DFT results

La₂Cd₃Sn₃ intermetallic [Pmmm]; DFT-r2SCAN; absorption of a small sphere in water (400 to 700 nm): 19 μm²/μm³; absorption of a small sphere in water (700 to 1350 nm): 3.7 μm²/μm³
Cr₂VI₆ (chromium vanadium iodide) [C2/m]; r²SCAN+U+rVV10; magnetisation: 0.43 T
Ac2RuO5 [I4/m]; DFT-r2SCAN; formation energy: -2.8 eV per atom
FrCoAlF₆ (francium cobalt aluminum fluoride) [Imma]; r²SCAN+U; magnetic moment: 0.0 μB per atom
Ba4Mo3O10 [P21]; DFT-r2SCAN; density: 6.36 g/cm³; energy above competing phases: 54 meV/atom; cohesive energy: 5.76 eV/atom
K2AgZnBr5 [Cmc21]; r²SCAN+rVV10; distance to the next valence band: 0.00 eV
Rh5AgGa4 [P4/mmm]; DFT-r2SCAN; electrons per atom (filled shells, Ga 4p): 2.0; band centre from the Fermi level (filled shells, Ga 4p): -4.53 eV
Ru2CoAl3 [I4/mmm], Fe substituting for Co, 25% Fe; DFT-r2SCAN (remark: doubtful); density of states within about 0.4 eV of the Fermi level: 0.472 states/eV per atom
NiGaO₃ (nickel gallium oxide) [P6₃/mmc], at the lattice parameters of MnGaO₃; DFT-HSE06; largest spin moment on one atom: 1.360 μB
Nb₃Ru intermetallic [Pm3̄n], +1% axial strain in the [111] direction; DFT-PBEsol; density of states within about 0.2 eV of the Fermi level: 0.727 states/eV per atom; energy relative to the unstrained cell: 0.831 meV/atom; uniaxial stress, positive in tension: 1.607 GPa
KAc₂NpO₆(O₂) [P2/m]; DFT-r2SCAN; electron mass (along a): 1.9 m_e
FeCrO₃ (iron chromium oxide) [R3̄], (101̄7) face; r²SCAN+U; surface energy: 1.6 J/m²